First-principles data

Crystal  Symmetry  Case  Theory  Remark  Result
Ga3AlN4  R3m  +1.6% uniaxial strain along [11-20], other dimensions held  GFN1-xTB (tight binding)  -  lowest ω$_{opt}$(Γ) (< 0 if imaginary) 74.13 cm⁻¹
Mg$_2$Pd$_4$Ag$_3$  C2/m  -  DFT-r2SCAN  -  Re ε$_r$ at 633 nm wavelength -7.6; optical dielectric constant (imaginary part, 633 nm) 14
CsY2Br7  Cmmm  -  DFT (LDA)  -  calculated electronic band gap 2.61 eV
(101) Zr$_2$Pt$_2$GaBi surface  I$\bar{4}$2d  terminated by a half layer of Pt, with ZrBi beneath, from the bulk band edges  DFT-HSE06  -  E$_{vac}$ − E$_{CBM}$ 3.14 eV
Cs$_2$RbMg$_3$H$_9$  R$\bar{3}$m  -3% uniaxial strain along [11-20], other dimensions held  DFT-HSE06  -  average distance from each atom to its closest neighbor 2.194 Å; shortest bond length from Rb to its first coordination sphere 2.984 Å; largest Rb–ligand distance in the first coordination shell 3.167 Å
Se$_2$S  P1  -  r2SCAN and r2SCAN+rVV10  -  maximum Pockels coefficient r$_{max}$ 3.76 pm/V; maximum electro-optic figure of merit n³r 45.0 pm/V; largest n³r divided by the dielectric constant along the field 8.43 pm/V
CrZrO$_4$  P1  -  r2SCAN+U  -  Curie temperature T$_C$ 23 K; mean-field ordering temperature 52 K; Curie–Weiss temperature 50 K; magnon bandwidth W 36 meV; spin wave stiffness D 17 meV Å²; exchange stiffness constant 0.21 pJ/m
P-4m2 InGaSb2(001) [zincblende (100)] on F-43m ZnTe(100), fit 2  -  -  r2SCAN+rVV10 with HSE06 band edges  not checked against measurements  valence band lineup (InGaSb$_2$ measured from ZnTe) 0.57 eV; conduction band lineup (InGaSb$_2$ measured from ZnTe) -1.36 eV
Cd[B(OH)$_4$]$_2$·2H$_2$O  P2/c  -  r2SCAN+rVV10  -  electric field gradient (EFG) V$_{zz}$ at cadmium nuclei 4.76 ×10²¹ V/m²; (V$_{xx}$ − V$_{yy}$)/V$_{zz}$ at the Cd site 0.00; electric field gradient (EFG) V$_{zz}$ at boron nuclei 0.105 ×10²¹ V/m²; (V$_{xx}$ − V$_{yy}$)/V$_{zz}$ at the B site 0.54; magnitude of the B quadrupole coupling constant 0.103 MHz; frequency of the uppermost B NQR line 0.054 MHz
Ce$_2$CoIn$_8$  P4/mmm  -  DFT-r2SCAN  -  lightness in the CIE L*a*b* color space 83; CIE a* 1; CIELAB yellow-blue coordinate b* 3; chroma (C*$_{ab}$) 3
TiV$_2$Se$_4$  Fdd2  -  DFT-r2SCAN  -  mean V spin moment together with the spin it induces in its surroundings 2.7 Bohr magnetons
Mg$_2$InSbN$_4$  Pmn2$_1$  -  DFT-r2SCAN  -  first moment of the normalized magnesium partial phonon density of states 329 cm⁻¹; first moment of the normalized indium partial phonon density of states 158 cm⁻¹; first moment of the normalized antimony partial phonon density of states 210 cm⁻¹; first moment of the normalized nitrogen partial phonon density of states 525 cm⁻¹
D0a Cu$_3$Al(100) on trigonal MgBe$_2$N$_2$(0001)  -  -  r2SCAN+rVV10  this method failed a lab check: work of separation  interface separation energy 0.75 J m-2
NaScS$_2$  R$\bar{3}$m  at 300 K  DFT-r2SCAN  -  κ$_L$,a 8.1 W/(m·K); b-direction phonon thermal conductivity k$_{ph}$ 8.1 W/(m·K); lattice thermal conductivity along [001] 3.2 W/(m·K)
rhombohedral PdCoO$_2$(01$\bar{1}$5) on top of orthorhombic PtO$_2$(110)  -  -  r2SCAN+rVV10 with HSE06 band edges  this method failed a lab check: a barrier's change between two metals on one substrate  Schottky barrier to the conduction band 0.929 eV; Schottky barrier to the valence band 1.18 eV
(101) Fe$_5$B$_3$ surface  I4/mcm  terminated by a half layer of B, with Fe, B and Fe beneath  DFT-r2SCAN  -  sphere-integrated magnetic moment of the topmost iron atoms 2.78 Bohr magnetons
Ca$_2$Pt$_4$Ge$_3$Sb  P$\bar{4}$m2  -  DFT-r2SCAN  -  crystallographic density D$_x$ 10.1 g/cm^3
(110) tetragonal germanium monophosphide surface  I4mm  7.5 Å film  r2SCAN+D3(BJ)  -  DOS near E$_F$ (about ±0.2 eV) 0.367 states/eV per atom
MnFe$_2$Pt$_2$Pd$_5$  P4mm  -0.8% biaxial strain in the (001) plane  DFT (LDA)  -  net magnetization 1.16 μB per atom
lanthanum tantalum oxynitride  Pmc2$_1$  at 300 K  DFT-r2SCAN  -  isochoric volumetric heat capacity 2.46 MJ/(m³ K); percentage ratio of third-order to harmonic forces under classical thermal sampling 13
Immm Na2PtO2(011) on R-3 CaSnF6(01-12)  -  -  r2SCAN+rVV10 with HSE06 band edges  -  valence band lineup (Na$_2$PtO$_2$ measured from CaSnF$_6$) 5.97 eV; conduction band lineup (Na$_2$PtO$_2$ measured from CaSnF$_6$) 1.19 eV
SrGeV$_2$O$_8$  C2/m  -  DFT-HSE06  -  lattice parameter a 8.505 Å; b 5.505 Å; unit-cell edge length c 7.165 Å; crystallographic density D$_x$ 3.865 g/cm^3; average distance from each atom to its closest neighbor 1.778 Å; β (conventional cell) 91.89 deg
(110) ordered Zr$_{0.8}$Ti$_{0.2}$C surface  I4/mmm  4.6 Å film  HISS  -  DOS near E$_F$ (about ±0.2 eV) 0.040 states/eV per atom
Hg$_4$BeSe$_5$  I$\bar{4}$  -  r2SCAN+rVV10  -  m* of holes parallel to the (001) plane 0.66 m_e; hole effective mass along the c axis 0.74 m_e
MnAgZn$_4$  P4/mmm  -  DFT-r2SCAN  -  net magnetization 0.00 μB per atom
NbCo  Pnma  -  DFT-r2SCAN  -  net magnetization 0.00 μB per atom
(0001) Sr$_3$Mg$_2$In surface  P$\bar{3}$m1  terminated by a half layer of Mg, with Sr and Mg beneath  DFT-r2SCAN  -  outward shift δz of outer Mg atoms with respect to mid-slab -0.51 Å
FrLiMgS2  I-4m2  -  DFT-HSE06  -  calculated electronic band gap 4.23 eV
I-42d AgAlSe2(103) on I-42d CuAlTe2(103), fit 3  -  -  r2SCAN+rVV10  not checked against measurements  valence band lineup (AgAlSe$_2$ measured from CuAlTe$_2$) -1.05 eV; conduction band lineup (AgAlSe$_2$ measured from CuAlTe$_2$) -0.84 eV
V dissolved in Al at 550 K  -  -  DFT-r2SCAN  -  lattice volume expansion per solute atom -3.06 Å3
Co$_4$Ni$_5$  I4/m  -  DFT-r2SCAN  -  electric field gradient (EFG) V$_{zz}$ at cobalt nuclei -3.96 ×10²¹ V/m²; (V$_{xx}$ − V$_{yy}$)/V$_{zz}$ at the Co site 0.87; magnitude of the Co quadrupole coupling constant 40.3 MHz; frequency of the uppermost Co NQR line 7.92 MHz
MgCoBO$_4$  Pnma  vacancy on the O sublattice (VO), site 4c at 0.05 0.25 0.74  r2SCAN with HSE06 band edges  -  (+/0) thermodynamic transition level above the valence band edge 2.54 eV; donor ionization energy (+/0) 1.86 eV